DFT results

r2SCAN+D3(BJ) gives Pb2LaCsO6 (space group P4/mmm) a unit cell volume of 155.0 Å³, a number of atoms in the cell of 10 and a volume per atom of 15.50 Å³.
Tersoff (force field) predicts that Si3C (space group Imm2) has a unit cell volume of 231.6 Å³ and a number of formula units Z of 4.
r2SCAN+rVV10 predicts that Ni26Bi15S16 (space group P1) has a unit cell volume of 1004 Å³, a number of formula units Z of 1 and a volume per atom of 17.62 Å³.
EAM (force field) gives Pt5Ni (space group Amm2) a unit cell volume (Z = 2) of 172.8 Å³.